MgCdZn₂O₄ (Pm) was studied in PBEsol+D3, where its conventional cell volume equals 105.6 Å³ and its number of formula units Z equals 1.
Within r²SCAN, Ba₂CdS₂F₂ (P4₂/nmc) is found to have a conventional cell volume (14 atoms) of 326.5 Å³.
LaNdB₄C₄ (P4/m) was studied in MACE-MPA-0 (machine-learned potential), where its conventional cell volume equals 112.1 Å³ and its number of formula units Z equals 1.
Within r²SCAN+U+rVV10, MnGa2I4Br4 (C2/m) is found to have a conventional cell volume of 783.0 Å³ and a number of atoms in the cell of 22.
Within HSE06+D3, cadmium telluride (R3̄m) is found to have a conventional cell volume (hexagonal axes, Z = 6) of 395.3 Å³.
HfSnS₃Te (P3m1) was studied in r²SCAN+rVV10, where its conventional cell volume equals 150.7 Å³, its number of formula units Z equals 1 and its volume per atom equals 25.11 Å³.
Within r²SCAN, Pd3Au2Ga (Cmmm) is found to have a conventional cell volume (24 atoms) of 375.1 Å³.
Ti4Be2C5 (P-3m1) was studied in r²SCAN, where its conventional cell volume equals 101.4 Å³ and its number of formula units Z equals 1.
Within vdW-DF2, 3R-copper gallium oxide is found to have a conventional cell volume (hexagonal axes, Z = 3) of 145.7 Å³.
Within r²SCAN+D3(BJ), Bi₃AlTe₆ (R3m) is found to have a conventional cell volume (hexagonal axes) of 988.9 Å³, a number of formula units Z of 3 and a volume per atom of 32.96 Å³.
Cr₂AlNbSe₆ (R3) was studied in PET-OMat-S (machine-learned potential), where its conventional cell volume (hexagonal axes) equals 628.4 Å³ and its number of atoms in the cell equals 30.
Fe₄Pd₄Co₅ (I4/m) was studied in GGA-PBEsol, where its conventional cell volume equals 316.2 Å³, its number of atoms in the cell equals 26 and its volume per atom equals 12.16 Å³.
Ti₆Al₂O (P3̄m1) was studied in MACE-MPA-0 (machine-learned potential), where its conventional cell volume equals 135.7 Å³ and its number of atoms in the cell equals 9.
Within PBEsol+D3, lithium sulfide (P6₃/mmc) is found to have a conventional cell volume (Z = 2) of 90.56 Å³ and a volume per atom of 15.09 Å³.
NpMn2Si2 (P4/mmm) was studied in GGA-PBEsol, where its conventional cell volume (10 atoms) equals 148.3 Å³.
Within r²SCAN, CaF2-type nickel disilicide is found to have a conventional cell volume of 156.1 Å³ and a number of atoms in the cell of 12.
trigonal magnesium bismuthide was studied in GGA-PBE, where its conventional cell volume equals 142.8 Å³ and its number of formula units Z equals 1.
PbFe12O19 (P63/mmc) was studied in r²SCAN+D3 (remark: D3 may have made this false), where its conventional cell volume (Z = 2) equals 679.7 Å³ and its volume per atom equals 10.62 Å³.
Within LDA, Mg₃Sc₄Al (P4/mmm) is found to have a conventional cell volume of 168.3 Å³ and a number of formula units Z of 1.
CaMgSeS (Amm2) was studied in HSE, where its conventional cell volume (16 atoms) equals 383.3 Å³.
Ba2RhGa7 (P-4m2) was studied in r²SCAN, where its conventional cell volume (Z = 1) equals 217.8 Å³ and its volume per atom equals 21.78 Å³.
Within GGA-PBEsol, TaCo (Pm3̄m) (remark: not the ground state) is found to have a conventional cell volume of 28.02 Å³ and a number of formula units Z of 1.
omega-zirconium (P6/mmm) was studied in rev-vdW-DF2, where its conventional cell volume (3 atoms) equals 69.04 Å³.
Within HSE, Pb₂CdSSe₂ (I4mm) is found to have a conventional cell volume of 319.0 Å³ and a number of atoms in the cell of 12.